{"compound": "CuMg31O32", "space_group": "P4/mmm", "method": "r²SCAN+U", "site moments (Cu) [μB]": 0.72}
{"compound": "NaVSi2O6", "space_group": "C2/c", "method": "r²SCAN+U", "elastic constant C33 [GPa]": 289, "elastic constant C44 [GPa]": 69.4, "elastic constant C66 [GPa]": 99.4}
{"compound": "Rb2CeSnS4", "space_group": "P2/m", "method": "r²SCAN+rVV10", "energy above hull [meV/atom]": 63, "cohesive energy [eV/atom]": 4.21, "density [g/cm³]": 4.08, "formation energy with spin-orbit coupling [eV/atom]": -1.487}
{"compound": "Hf3VIn2C2", "space_group": "P3m1", "method": "r²SCAN", "sizes of spin moments (with spin-orbit coupling, V) [μB]": 0.91}
{"compound": "orthorhombic Pt2KRbO4", "space_group": "Amm2", "method": "r²SCAN", "sizes of spin moments (with spin-orbit coupling, O) [μB]": 0.17}
{"compound": "cubic SnFe4Sc", "space_group": "F-43m", "method": "r²SCAN+SOC", "spin magnetisation [T]": 1.29}
{"compound": "K2Mg2Si2O7", "space_group": "P-31m", "system": "(10-10) surface, 4.4 Å film", "method": "PBEsol", "surface energy [J/m2]": 0.9}
{"compound": "Ca3In2Si3O12", "space_group": "Ia-3d", "system": "Li on Ca's site", "method": "r²SCAN with HSE06 band edges", "remark": "further charges may be stable", "emission width at 300 K (electron capture at charge 0) [eV]": 0.76}
{"compound": "orthorhombic RhRuCoV", "space_group": "Pmmm", "method": "r²SCAN", "field gradient Vzz (Rh) [×10²¹ V/m²]": -5.35, "field gradient's asymmetry (Rh)": 0.68}
{"compound": "Al(001)/paratellurite-structured TeO2(101)", "method": "r²SCAN+rVV10", "remark": "the interface didn't stay intact; this method failed its lab check", "work of separation [J/m²]": 3.08, "work of adhesion (at most twice the metal's surface energy) [J/m²]": 2.39, "contact angle [degrees]": 0}
{"compound": "beta-Ca3N2", "system": "evaluated at temperature T = 300 K", "method": "r²SCAN", "lattice thermal conductivity [W/(m K)]": 7.5, "isotopically pure lattice thermal conductivity [W/(m K)]": 7.5, "lattice thermal conductivity in 100 nm grains [W/(m K)]": 5.0, "lattice thermal diffusivity [mm²/s]": 3.8, "isochoric heat capacity [MJ/(m³ K)]": 1.97, "heat capacity weighted anharmonic linewidth percent of frequency": 1.9}
{"compound": "(001)-oriented monoclinic AgSr2Ge2 surface", "space_group": "C2/m", "system": "9.8 Å thin film", "method": "r²SCAN+D3(BJ)", "work function [eV]": 3.0}